When cubic AlPd₇ [Fm3̄m, No. 225] is calculated with r2SCAN, the E_above_hull is 34 meV per atom, the cohesive energy per atom is 4.35 eV per atom, the D(EF) is 1.30 per eV per atom, the band-structure Sommerfeld coefficient γ_band is 24.64 mJ/(mol K²) and the crystallographic density Dx is 10.91 g/cm³.
We ran r2SCAN on Sc4Pt5Al [P4/mmm] and found that its E_above_hull is 53 meV per atom, its cohesive energy per atom is 6.05 eV per atom, its D(EF) is 0.42 per eV per atom, its band-structure Sommerfeld coefficient γ_band is 9.8 mJ/(mol K²), its crystallographic density Dx is 11.51 g/cm³ and its formation energy with SOC is -1.215 eV per atom.
We ran r2SCAN on Ta5Ga2As [Fmmm] and found that its E_above_hull is 17 meV per atom, its cohesive energy per atom is 6.43 eV per atom, its D(EF) is 0.57 per eV per atom, its band-structure Sommerfeld coefficient γ_band is 10.72 mJ/(mol K²), its crystallographic density Dx is 14.09 g/cm³ and its formation energy with SOC is -0.405 eV per atom.
When Sr3Pd2As3 [Cmcm] is calculated with r²SCAN+rVV10, the E_above_hull is 25 meV per atom, the cohesive energy per atom is 4.10 eV per atom, the D(EF) is 0.27 per eV per atom, the band-structure Sommerfeld coefficient γ_band is 5.12 mJ/(mol K²) and the crystallographic density Dx is 5.99 g/cm³.
When orthorhombic Ru₂VP [Cmcm, No. 63] is calculated with r2SCAN, the E_above_hull is 98 meV per atom, the cohesive energy per atom is 5.67 eV per atom, the D(EF) is 0.59 per eV per atom, the band-structure Sommerfeld coefficient γ_band is 5.56 mJ/(mol K²) and the crystallographic density Dx is 9.02 g/cm³.
We ran r2SCAN on cubic Co₆Hf₃Si₂ [Im3̄m, No. 229] and found that its E_above_hull is 52 meV per atom, its cohesive energy per atom is 5.66 eV per atom, its D(EF) is 0.70 per eV per atom, its band-structure Sommerfeld coefficient γ_band is 18.0 mJ/(mol K²), its crystallographic density Dx is 10.73 g/cm³ and its formation energy with SOC is -0.505 eV per atom.
When rhombohedral RhPt₃Te₈ [R3̄m, No. 166] is calculated with r²SCAN+rVV10, the E_above_hull is 46 meV per atom, the cohesive energy per atom is 4.09 eV per atom, the D(EF) is 0.27 per eV per atom, the band-structure Sommerfeld coefficient γ_band is 7.8 mJ/(mol K²), the crystallographic density Dx is 8.76 g/cm³ and the formation energy with SOC is -0.395 eV per atom.
We ran r2SCAN on monoclinic CuNb₂As [P2₁/m, No. 11] and found that its E_above_hull is 78 meV per atom, its cohesive energy per atom is 5.31 eV per atom, its D(EF) is 0.30 per eV per atom, its band-structure Sommerfeld coefficient γ_band is 2.88 mJ/(mol K²) and its crystallographic density Dx is 8.59 g/cm³.
When triclinic Tc₂ReSe₄ [P1, No. 1] is calculated with r2SCAN, the E_above_hull is 1 meV per atom, the cohesive energy per atom is 4.82 eV per atom, the D(EF) is 0.20 per eV per atom, the band-structure Sommerfeld coefficient γ_band is 3.29 mJ/(mol K²), the crystallographic density Dx is 7.79 g/cm³ and the formation energy with SOC is -0.491 eV per atom.
When monoclinic In₃ScY₆ [P2₁/m, No. 11] is calculated with r2SCAN, the E_above_hull is 76 meV per atom, the cohesive energy per atom is 3.97 eV per atom, the D(EF) is 0.62 per eV per atom, the band-structure Sommerfeld coefficient γ_band is 14.5 mJ/(mol K²) and the crystallographic density Dx is 5.35 g/cm³.
When hexagonal ZrAsH [P6̄m2, No. 187] is calculated with r2SCAN, the E_above_hull is 0.0 meV per atom, the cohesive energy per atom is 4.70 eV per atom, the D(EF) is 0.003 per eV per atom, the band-structure Sommerfeld coefficient γ_band is 0.018 mJ/(mol K²) and the crystallographic density Dx is 6.65 g/cm³.
When orthorhombic GaIn₅Zr₆ [Immm, No. 71] is calculated with r2SCAN, the E_above_hull is 33 meV per atom, the cohesive energy per atom is 4.53 eV per atom, the D(EF) is 0.55 per eV per atom, the band-structure Sommerfeld coefficient γ_band is 15.5 mJ/(mol K²) and the crystallographic density Dx is 7.70 g/cm³.
We ran r2SCAN on orthorhombic PdNbP [Pnma, No. 62] and found that its E_above_hull is 95 meV per atom, its cohesive energy per atom is 5.37 eV per atom, its D(EF) is 0.24 per eV per atom, its band-structure Sommerfeld coefficient γ_band is 1.68 mJ/(mol K²) and its crystallographic density Dx is 8.62 g/cm³.
We ran r2SCAN on Y6Ge3AsS2 [C2/m] and found that its E_above_hull is 55 meV per atom, its cohesive energy per atom is 5.32 eV per atom, its D(EF) is 0.37 per eV per atom, its band-structure Sommerfeld coefficient γ_band is 10.4 mJ/(mol K²) and its crystallographic density Dx is 5.13 g/cm³.
When monoclinic W₃Zr₂Si₄ [P2₁/c, No. 14] is calculated with r2SCAN, the E_above_hull is 13 meV per atom, the cohesive energy per atom is 6.55 eV per atom, the D(EF) is 0.52 per eV per atom, the band-structure Sommerfeld coefficient γ_band is 11.16 mJ/(mol K²), the crystallographic density Dx is 10.01 g/cm³ and the formation energy with SOC is -0.543 eV per atom.
We ran r2SCAN on Ta12V [R-3m] and found that its E_above_hull is 101 meV per atom, its cohesive energy per atom is 7.63 eV per atom, its D(EF) is 0.75 per eV per atom, its band-structure Sommerfeld coefficient γ_band is 23.0 mJ/(mol K²), its crystallographic density Dx is 15.63 g/cm³ and its formation energy with SOC is 0.072 eV per atom.